Calculated properties

[DFT-r2SCAN] ErPdTl [P-62m]: phonon entropy Sph(50 K) = 26.7 J/(mol K), phonon entropy Sph(100 K) = 64.8 J/(mol K), phonon entropy Sph(200 K) = 112.5 J/(mol K), phonon entropy Sph(298 K) = 141.6 J/(mol K), phonon entropy Sph(600 K) = 193.2 J/(mol K), phonon entropy Sph(1000 K) = 231.3 J/(mol K)
[DFT-r2SCAN] La-Fe compound La5Fe2 [C2/c, #15]: E above hull = 183 meV per atom, E_coh = 3.96 eV per atom, Fermi-level density of states = 1.12 per eV per atom, unenhanced Sommerfeld coefficient γ = 18.41 mJ/(mol K²), ρ_calc = 6.46 g/cm3
[PBEsol+DMFT] Ta-Nb-Ni compound TaNbNi [Fmmm, #69]: Sommerfeld parameter γ = 9.423 mJ/(mol K²)
[r²SCAN+rVV10] La5MgTe8 (lanthanum magnesium telluride) [I-4, #82]: E above hull = 47 meV per atom, E_coh = 4.78 eV per atom, Fermi-level density of states = 0.49 per eV per atom, unenhanced Sommerfeld coefficient γ = 16.1 mJ/(mol K²), ρ_calc = 6.47 g/cm3, formation energy with SOC = -1.703 eV per atom
[r²SCAN+rVV10] KEu2I5 [P21/c]: CV at 50 K = 137.6 J/(mol K), CV at 100 K = 180.0 J/(mol K), CV at 200 K = 194.4 J/(mol K), CV at 298 K = 196.8 J/(mol K), CV at 600 K = 199.2 J/(mol K), CV at 1000 K = 199.2 J/(mol K)
[PBEsol+DMFT] Co-Rh-Au compound CoRh6Au [P4/mmm, #123] (remark: not the ground state): Sommerfeld parameter γ = 64.856 mJ/(mol K²)
[DFT-r2SCAN] Fe-Co compound Fe2Co5 [R-3m, #166]: E above hull = 37 meV per atom, E_coh = 4.80 eV per atom, Fermi-level density of states = 0.79 per eV per atom, unenhanced Sommerfeld coefficient γ = 12.95 mJ/(mol K²), ρ_calc = 8.61 g/cm3
[r²SCAN, harmonic] As1 O8 V1 Y2 [I-4m2, #119]: r2SCAN first phonon gap ω_top/ω_bottom (no gap = 1) = 1.5, zero-point energy (r2SCAN) = 73.1 meV per atom, entropy of lattice vibrations at 298 K at the r2SCAN level = 228 J/(mol K)
[DFT-r2SCAN] Ba-La-Mg-Ni compound BaLaMg2Ni [P4/mmm, #123]: E above hull = 45 meV per atom, E_coh = 2.93 eV per atom, Fermi-level density of states = 0.53 per eV per atom, unenhanced Sommerfeld coefficient γ = 6.30 mJ/(mol K²), ρ_calc = 4.35 g/cm3
[PBEsol+DMFT] Ti2SiO [R3m]: Sommerfeld parameter γ = 9.736 mJ/(mol K²)
[PBEsol+DMFT] SrMgPd2Si2 (strontium magnesium palladium silicide) [P-3m1, #164]: Sommerfeld parameter γ = 5.688 mJ/(mol K²)
[r²SCAN, harmonic] Y7In3N2 [Cmmm]: entropy of lattice vibrations at 298 K at the r2SCAN level = 415 J/(mol K), max. phonon frequency at q = 0 (r2SCAN, without NAC) = 426 cm^-1, max. imag. phonon freq. (r2SCAN, listed as negative, 0 if none) = 0 cm^-1, min. optical phonon freq. at Γ (DFT-r2SCAN, neg. if imag.) = 60 cm^-1, r²SCAN mean phonon frequency = 173 cm^-1, zero-point energy (r2SCAN) = 32.2 meV per atom
[DFT-r2SCAN] Sc5GaSb3 (scandium gallium antimonide) [Pnma, #62]: E above hull = 0.0 meV per atom, E_coh = 4.38 eV per atom, Fermi-level density of states = 0.74 per eV per atom, unenhanced Sommerfeld coefficient γ = 15.75 mJ/(mol K²), ρ_calc = 5.31 g/cm3, formation energy with SOC = -0.978 eV per atom
[DFT-r2SCAN] Pr2Co3Ge5 (praseodymium cobalt germanide) [Ibam, #72]: E above hull = 11 meV per atom, Fermi-level density of states = 0.52 per eV per atom, unenhanced Sommerfeld coefficient γ = 12.3 mJ/(mol K²), ρ_calc = 7.97 g/cm3, total magnetic moment μ_tot excluding 4f electrons = 0.91 μB per formula unit
[PBEsol+DMFT] Mn3N [P6322]: Sommerfeld parameter γ = 42.36 mJ/(mol K²)
[r²SCAN, harmonic, at constant volume] Ge2 O12 Y5 [C2/m, #12]: r2SCAN harmonic phonon heat capacity at 298 K = 372 J/(mol K)
[r²SCAN+rVV10] CsAgPaSe4 (cesium silver protactinium selenide) [P21/m, #11]: E above hull = 52 meV per atom, E_coh = 4.24 eV per atom, Fermi-level density of states = 0.12 per eV per atom, unenhanced Sommerfeld coefficient γ = 1.96 mJ/(mol K²), ρ_calc = 6.61 g/cm3, formation energy with SOC = -1.160 eV per atom
[r²SCAN+rVV10] Sr2SiTe2S2 [P21/m]: CV at 50 K = 70.0 J/(mol K), CV at 100 K = 114.8 J/(mol K), CV at 200 K = 148.4 J/(mol K), CV at 298 K = 161.0 J/(mol K), CV at 600 K = 170.8 J/(mol K), CV at 1000 K = 172.9 J/(mol K)
[DFT-r2SCAN] Ca3 S1 Se2 [Immm, #71]: minimum optical phonon frequency ω_min at the Γ point (imaginary modes negative) = 114.9 cm^-1, coefficient of linear expansion at room temperature averaged over the three principal axes = 13.40 ppm/°C, Grüneisen parameter at room temperature = 1.422, heat capacity Cp at room temperature = 143.58 J/(mol K), entropy (298.15 K) = 195.00 J/(mol K)
[DFT-r2SCAN] As1 Ba1 F1 Mg1 [P4/nmm, #129]: CV at 50 K = 28.0 J/(mol K), CV at 100 K = 60.8 J/(mol K), CV at 200 K = 86.0 J/(mol K), CV at 298 K = 93.2 J/(mol K), CV at 600 K = 98.0 J/(mol K), CV at 1000 K = 99.2 J/(mol K)
[DFT-r2SCAN] Sc-Ir-Ag compound Sc4IrAg3 [P4/mmm, #123]: E above hull = 27 meV per atom, E_coh = 4.46 eV per atom, Fermi-level density of states = 0.72 per eV per atom, unenhanced Sommerfeld coefficient γ = 13.68 mJ/(mol K²), ρ_calc = 7.59 g/cm3, formation energy with SOC = -0.475 eV per atom
[r²SCAN+U+rVV10] K2Mn3Cl8 (potassium manganese chloride) [C2/m, #12]: phonon entropy Sph(50 K) = 61 J/(mol K), phonon entropy Sph(100 K) = 176 J/(mol K), phonon entropy Sph(200 K) = 356 J/(mol K), phonon entropy Sph(298 K) = 476 J/(mol K), phonon entropy Sph(600 K) = 697 J/(mol K), phonon entropy Sph(1000 K) = 862 J/(mol K)
[DFT-r2SCAN] Ta-Nb-Pt compound Ta4Nb3Pt [P4/mmm, #123]: E above hull = 6 meV per atom, E_coh = 7.35 eV per atom, Fermi-level density of states = 0.62 per eV per atom, unenhanced Sommerfeld coefficient γ = 11.68 mJ/(mol K²), ρ_calc = 14.17 g/cm3, formation energy with SOC = -0.256 eV per atom
[PBEsol+DMFT] hexagonal TiB2: Sommerfeld parameter γ = 1.146 mJ/(mol K²) [experiment: Sommerfeld coefficient = 1.401 mJ/(mol K²)]